[MS-PBEl] trigonal AlSrNaF6 (#149): unit cell volume (Z = 1) = 131.6 Å³
[PBE] CoCu3Al (P213): conventional cell volume = 246.4 Å³, number of atoms in the cell = 20, volume per atom = 12.32 Å³
[r²SCAN+rVV10] monoclinic Ni3NbSe5 (#11): unit-cell volume (Z = 2) = 333.0 Å³
[HSE06+D3] ZnAlNOF6 (P3): cell volume V = 132.0 Å³, number of atoms in the cell = 10